monoclinic BaCaMn₄P₄ (Pm) | GGA-PBEsol (remark: doubtful) | near-Fermi-level density of states (DOS, window half-width ≈ 0.2 eV) 0.757 states/eV per atom | spin polarisation of the electronic states near the Fermi level -17.83 % | maximum site-projected spin moment 2.035 Bohr magnetons
SrCa2Ge4 (Immm) | r²SCAN | average Sr Bader charge 1.37 e | average Ca Bader charge 1.35 e | average Ge Bader charge -1.02 e